Calculated properties

Q: What does r2SCAN with HSE06 band edges give for an O-site vacancy in TiO2(B) (4i, frac. coords. 0.13 0 0.5, growth conditions minimizing the defect's E_form) (remark: further charges may be stable)?
A: The defect formation energy at mid-gap is -1.59 eV.

Q: What does r2SCAN+rVV10 with HSE06 band edges give for the S self-interstitial in monoclinic In2Se2S (space group C2/m) (at the defect's most favorable μ limit) (remark: further charges may be stable; The perfect crystal gains by a distortion that a defect or a carrier set off in another calculation, so it is probably unstable at 0 K, and these numbers are for the undistorted form)?
A: The defect formation energy at mid-gap is 0.22 eV.

Q: What does r2SCAN with HSE06 band edges give for N substituting for O in rhombohedral CdMgO2 (space group R-3m) (at the defect's most favorable μ limit)?
A: The defect formation energy at mid-gap is 3.69 eV.

Q: What does r2SCAN with HSE06 band edges give for Zn substituting for Ga in inverse spinel Ga2MgO4 (space group Imma) (4e (0, 0.25, 0.63), under optimal growth conditions for forming this defect) (remark: further charges may be stable)?
A: The defect formation energy at mid-gap is 0.85 eV.